Computed values

| Formula | Symmetry | Method | Result |
|---|---|---|---|
| La8PdZn2 | C2/m | r2SCAN | C44 16.8 GPa; C55 8.4 GPa; C66 20.2 GPa; C15 2.6 GPa; C25 -4.4 GPa; C35 -0.8 GPa |
| ScCrPd₆ | P4/mmm, no. 123 | r2SCAN | volume per atom 15.3 Å3/atom |
| Rb2HI | R-3m | r²SCAN+rVV10 | theoretical lowest direct bandgap including spin-orbit interaction 3.84 eV |
| KBaAmO₄ | I4mm, no. 107 | r2SCAN | hole effective mass m_h* in the (001) plane 6.8 m0; m_h* (∥ c) 9.4 m0 |